According to r2SCAN+rVV10, a GaGeTe/PbI2 heterobilayer has an adhesion energy of 9.92 meV Å⁻² and a vertical distance between the layers of 3.80 Å.
According to r2SCAN+rVV10, ZrNCl on WSi2N4 has an adhesion energy of 17.3 meV Å⁻², a vertical distance between the layers of 3.25 Å and an interface dipole energy of -0.00844 eV.